First-principles data

We ran r2SCAN on Hg3MgTe4 (P-43m) and found that its e-ph coupling parameter for 0.05 doped holes per atom using the r²SCAN functional is 0.19, its Allen–Dynes log-average phonon frequency (0.05 holes/atom, r2SCAN) is 5.2 meV, its superconducting critical temperature T_c at a hole doping of 0.05 per atom (anisotropic theory, r2SCAN) is 0.0 K and its r2SCAN-calculated critical temperature for superconductivity at a hole doping level of 0.05 per atom is 0.0 K.